Q: What does r2SCANh give for KCa3NbN4 in I41/a?
A: The magnetic moment is 0.00 μB per atom.

Task: estimate the r²SCAN result for the Li-Sn-Bi compound Li4Sn5Bi3 in R3m.
Answer: magnetic moment 0.00 μB per atom

Task: estimate the a calculation of effective masses (r2SCAN on HSE06+D3's structure, without spin-orbit coupling) result for indium gallium sulfide (InGaS3) in Cmc2_1.
Answer: hole effective mass in the lightest direction 0.52 mₑ, highest hole effective mass in any crystal direction 2.53 mₑ, VB1–VB2 splitting at the VBM 0.57 eV, minimum energy separation to the next conduction band for states near the CBM 0.39 eV, smallest separation ΔE_min to the next band for near-edge hole states 0.00 eV and energy separation between the CBM and the opposite-spin conduction band edge 0.00 eV

Task: estimate the r²SCAN result for zirconium tantalum boride (ZrTaB4) in P6/mmm.
Answer: ρ_calc 9.05 g/cm^3, crystal binding energy relative to isolated atoms 7.29 eV atom⁻¹ and density of states at the Fermi level 0.211 per eV per atom

Q: What does PBE+D4 give for hcp Cd in P63/mmc (at 2 GPa)?
A: The near-Fermi-level density of states (DOS, window half-width ≈ 0.2 eV) is 0.281 states/eV per atom.

Q: What does r2SCAN+rVV10 give for LiRaPo3 in Cmcm?
A: The atomic volume is 35.8 Å^3/atom.

Task: estimate the GGA-PBE result for calcium ruthenium boride (CaRu4B4) in P4_2/n.
Answer: ρ_calc 7.21 g/cm^3, crystal binding energy relative to isolated atoms 6.35 eV atom⁻¹ and density of states at the Fermi level 0.89 per eV per atom

Q: What does a learned potential, which relaxed it where DFT didn't give for cesium rubidium sodium antimonide (CsRbNaSb) in F-43m?
A: The volume V from ML-potential-only geometry optimization is 37.05 Å^3/atom, the MLIP formation energy of the MLIP-relaxed structure is -0.465 eV atom⁻¹ and the MLIP E_hull (MLIP-relaxed structure) is 39 meV/atom.

Task: estimate the r2SCAN+rVV10, from the optical spectrum result for the Li-Au-Bi compound Li2AuBi2 in I4_1/amd.
Answer: free-carrier plasma energy 3.45 eV

Q: What does r2SCAN+rVV10 give for silver indium tin sulfide (AgInSn2S4) in C2/m?
A: The magnetic moment is 0.00 μB per atom.

Q: What does GFN1-xTB (tight binding) give for α-Ti in P6_3/mmc (+1.6% biaxial strain in (0001), no Poisson relaxation) (remark: without LO-TO splitting)?
A: The highest Γ-point phonon frequency is 293 cm-1.

Task: estimate the GGA-PBEsol result for titanium niobium carbide (TiNbC) in P3m1.
Answer: ρλ perpendicular to the c-axis 8.085 10⁻¹⁶ Ω m² and out-of-plane (c-axis) ρλ product 9.651 10⁻¹⁶ Ω m²